DFT results

KNa₂VO₄ (#121) by r2SCAN+D3(BJ) → cell volume V 233.2 Å³, number of formula units Z 2
CoGa₄N₅ (#156) by DFT-PBEsol → unit cell volume (Z = 4) 436.8 Å³, volume per atom 10.92 Å³
Al2AsBi (P3m1) by MACE-MPA-0 (machine-learned potential) → volume of the unit cell (4 atoms) 111.7 Å³
Li₂Mg (#63) by DFT-PBE → volume of the conventional unit cell 245.4 Å³, number of formula units Z 4
Cs₃NbS₄ (#62) by r2SCAN+rVV10 → unit-cell volume 1131 Å³, number of formula units Z 4, volume per atom 35.33 Å³
NbZn₂Al (#123) by OFR2 → unit-cell volume (Z = 1) 59.27 Å³
HfTi₂SbN₂ (#194) by DFT-r2SCAN → cell volume 161.6 Å³, number of formula units Z 2
MgLa₂Y (#99) by SCAN → cell volume (4 atoms) 129.7 Å³